Calculations on TiN(001) on ZrO2(111) (baddeleyite structure) with r2SCAN+rVV10 yield an interface distance d_int of 1.93 Å.

With HSE06 with spin–orbit coupling, we obtain for p-type conduction in Ag2BaGeSe2S2 (space group C2) an absolute Seebeck coefficient S(T = 900 K) at doping level N = 1e+18 cm⁻³ of 529 uV/K, an absolute Seebeck coefficient S(T = 900 K) at doping level N = 1e+19 cm⁻³ of 333 uV/K and an absolute Seebeck coefficient S(T = 900 K) at doping level N = 1e+20 cm⁻³ of 154 uV/K.